First-principles data

compound  symmetry  theory  remark  result  expt.
ordered CdSnSb1.5P0.5  C2, monoclinic  r2SCAN+rVV10  -  energy above hull 17 meV/atom; cohesive energy 2.75 eV/atom; density 5.60 g/cm³; formation energy with spin-orbit coupling -0.064 eV/atom  -
Cs3ErF6  C2/m, monoclinic  DFT (r2SCAN)  4f levels left out  energy above hull 0.0 meV/atom; density 4.82 g/cm³  -
At2FrLi  P4/nmm, tetragonal  r2SCAN+rVV10  -  energy above hull 10 meV/atom; density 6.03 g/cm³; formation energy with spin-orbit coupling -1.235 eV/atom  -
CuNa3Se4Sn  P2_1/c, monoclinic  r2SCAN+rVV10  -  energy above hull 21 meV/atom; cohesive energy 3.29 eV/atom; density 4.24 g/cm³; formation energy with spin-orbit coupling -0.866 eV/atom  CuNa3Se4Sn (phase not stated): density = 4.02 g/cm³ (calculated from X-ray cell, separate determination)